First-principles data

Calculations on Ag3Cr [I4/mmm] with HSE06 yield a unit cell volume of 140.4 Å³, a number of atoms in the cell of 8 and a volume per atom of 17.55 Å³.
With r2SCAN, we obtain for Ga3PBi2 [P3m1] a unit cell volume (6 atoms) of 167.3 Å³.
With PBE, we obtain for Bi5CsTi3 [P6/mmm] a unit cell volume of 292.7 Å³ and a number of atoms in the cell of 9.
Calculations on MnO6Sr2Ta [I4/m] with r2SCAN yield a volume of the conventional unit cell of 249.6 Å³ and a number of atoms in the cell of 20.
Calculations on Co3Ge2Mn3SiZr3 [Imm2] with MACE-MPA-0 (machine-learned potential) yield a volume of the unit cell (24 atoms) of 337.6 Å³.
With MACE-MPA-0 (machine-learned potential), we obtain for Cs2SeTe2 [Cmc2_1] (remark: doubtful: it relaxed to a cell whose proportions differ from the given one's by over 8%) a cell volume (Z = 4) of 954.4 Å³.
With r²SCAN+rVV10, we obtain for BiSc2F3 [P2/m] a cell volume V (18 atoms) of 367.9 Å³ and a volume per atom of 20.44 Å³.
With r2SCAN, we obtain for IrPt2 [P-3m1] a cell volume (3 atoms) of 44.75 Å³ and a volume per atom of 14.92 Å³.
With SevenNet-0+D3(BJ) (machine-learned potential), we obtain for GeHfO8Si2 [I-4m2] a cell volume V (24 atoms) of 244.3 Å³ and a volume per atom of 10.18 Å³.
Calculations on CdCu2S2Se2Sn [Fmm2] with r2SCAN yield a conventional cell volume of 730.0 Å³, a number of formula units Z of 4 and a volume per atom of 22.81 Å³.
Calculations on In2NiY [Cmcm] with r2SCAN yield a cell volume V (Z = 4) of 329.4 Å³ and a volume per atom of 20.59 Å³.
With r²SCAN+rVV10, we obtain for Ti2WIn [P4/mmm] a unit-cell volume (4 atoms) of 68.92 Å³.
With PET-OMat-S (machine-learned potential), we obtain for O6Sr3V2 [I4/mmm] a volume of the conventional unit cell of 320.3 Å³, a number of formula units Z of 2 and a volume per atom of 14.56 Å³.
Calculations on VTiSi2 [Cmmm] with LAK yield a unit cell volume of 110.8 Å³ and a number of formula units Z of 2.
Calculations on Cs2TeI6 (cesium hexaiodotellurate) [Fm-3m] with revPBE yield a unit cell volume (Z = 4) of 2041 Å³ and a volume per atom of 56.70 Å³.
With CHGNet 0.3.0 (machine-learned potential), we obtain for Ba2InSbSe5 [Cmc21] a conventional cell volume (36 atoms) of 1136 Å³.